Ti/ZnSe(1 ML)/Ge(110)
functional: LDA
Φ_Bn: 1.08 eV
common logarithm of the midgap density of states (DOS): 14.55 per eV and cm²
slope parameter S: 0.14

Pt-first type-A NiSi₂ contact to 3 × 10²⁰ cm⁻³ doped Si
functional: PBE
Φ_Bn: 0.399 eV
interfacial work of separation: 1.86 J/m^2
Fermi level depth in the slab's bands: 0.00 eV
log₁₀ ρ_c,p: -8.99 Ω cm²

Pt/GaAs(110) interface with an interlayer of 3 atomic layers of AlP
functional: LDA
Φ_Bn: 1.22 eV
common logarithm of the midgap density of states (DOS): 13.05 per eV and cm²
interfacial work of separation: 2.23 J/m^2